r2SCAN shifted to the HSE06 gap gives In1 Li1 O3 Sr1 [P21/m] a refractive index at long wavelengths of 1.86, an electronic permittivity of 3.47, a refractive index at 589 nm of 1.90, a birefringence at long wavelengths of 0.028, a birefringence at 589 nm of 0.029 and a Abbe number of 35.
r2SCAN+rVV10 predicts that Bi1 Ca1 F1 S2(112) [P4/nmm] (S (out of CaS) termination above Bi, a half layer of F, S, Ca (out of CaS) and CaS, from the bulk band edges) has a surface electron affinity of 4.09 eV.